DFT results

## junction between GaSb and In0.0625Al0.9375As0.0625P0.1875Sb0.75, strained to GaSb (001)
HSE06 with spin–orbit coupling results
valence band lineup (GaSb measured from In0.0625Al0.9375As0.0625P0.1875Sb0.75): 0.517 eV
computed Eg(GaSb): 0.589 eV
computed Eg(In0.0625Al0.9375As0.0625P0.1875Sb0.75): 1.282 eV

## junction between PbTiO3 and CaSnO3, strained to AgNbO3 (001)
a dielectric-dependent hybrid with spin–orbit coupling results
valence band lineup (PbTiO3 measured from CaSnO3): 1.87 eV
computed Eg(PbTiO3): 2.46 eV
computed Eg(CaSnO3): 5.10 eV

## junction between SiGe (Ge fraction 0.9375) and Zn0.3125Mg0.6875S0.875Te0.125, strained to Ge (110)
HSE06 with spin–orbit coupling results
valence band lineup (Si0.0625Ge0.9375 measured from Zn0.3125Mg0.6875S0.875Te0.125): 2.135 eV
computed Eg(Si0.0625Ge0.9375): 0.740 eV
computed Eg(Zn0.3125Mg0.6875S0.875Te0.125): 3.169 eV

## junction between Ge and Al0.3125Ga0.6875As0.625P0.375, strained to Ge (110)
HSE06 with spin–orbit coupling results
valence band lineup (Ge measured from Al0.3125Ga0.6875As0.625P0.375): 0.908 eV
computed Eg(Ge): 0.716 eV
computed Eg(Al0.3125Ga0.6875As0.625P0.375): 1.95 eV

## junction between In0.4375Al0.4375Ga0.125As0.25P0.75 and InP, strained to InP (001)
HSE06 with spin–orbit coupling results
valence band lineup (In0.4375Al0.4375Ga0.125As0.25P0.75 measured from InP): 0.038 eV
computed Eg(In0.4375Al0.4375Ga0.125As0.25P0.75): 1.730 eV
computed Eg(InP): 1.384 eV

## junction between SrTiO3 and Sr0.5Pb0.5TiO3, strained to SrTiO3 (001)
a dielectric-dependent hybrid with spin–orbit coupling results
valence band lineup (SrTiO3 measured from Sr0.5Pb0.5TiO3): -0.843 eV
computed Eg(SrTiO3): 3.447 eV
computed Eg(Sr0.5Pb0.5TiO3): 2.535 eV

## junction between ZnO and MgZnO (Mg fraction 0.25), strained to ZnO (10−10)
HSE06 with spin–orbit coupling results
remark: this method failed a lab check: barrier for holes
valence band lineup (ZnO measured from Mg0.25Zn0.75O): 0.236 eV

## InP/Hg0.3125Cd0.6875S0.5625Se0.4375 on InP(110)
HSE06 with spin–orbit coupling results
valence band lineup (InP measured from Hg0.3125Cd0.6875S0.5625Se0.4375): 0.278 eV
computed Eg(InP): 1.384 eV
computed Eg(Hg0.3125Cd0.6875S0.5625Se0.4375): 1.110 eV

## Cd0.5625Mg0.4375S0.5Se0.5/InP on InP(110)
HSE06 with spin–orbit coupling results
valence band lineup (Cd0.5625Mg0.4375S0.5Se0.5 measured from InP): -1.024 eV
computed Eg(Cd0.5625Mg0.4375S0.5Se0.5): 2.530 eV
computed Eg(InP): 1.384 eV

## junction between LaGa0.25Y0.75O3 and LaScO3, strained to BaSn0.75Ti0.25O3 (001)
a dielectric-dependent hybrid with spin–orbit coupling results
valence band lineup (LaGa0.25Y0.75O3 measured from LaScO3): 0.041 eV
computed Eg(LaGa0.25Y0.75O3): 6.387 eV
computed Eg(LaScO3): 6.117 eV

## junction between β-Ga2O3 and β-AlGaO3, strained to β-Al0.5Ga1.5O3 (010)
a dielectric-dependent hybrid with spin–orbit coupling results
remark: this method failed a lab check: barrier for holes
valence band lineup (β-Ga2O3 measured from β-AlGaO3): -9.52e-05 eV

## junction between InAs and Hg0.4375Zn0.125Mg0.4375Se, strained to InAs (110)
HSE06 with spin–orbit coupling results
valence band lineup (InAs measured from Hg0.4375Zn0.125Mg0.4375Se): 0.705 eV
computed Eg(InAs): 0.300 eV
computed Eg(Hg0.4375Zn0.125Mg0.4375Se): 1.335 eV